1. monoclinic Cd3MgNa2Cs2Sb4 (Cm, no. 8): DFT-r2SCAN mean Cd–neighbor distance (7 nearest neighbors) 3.101 Å, mean Mg–neighbor distance (7 nearest neighbors) 3.062 Å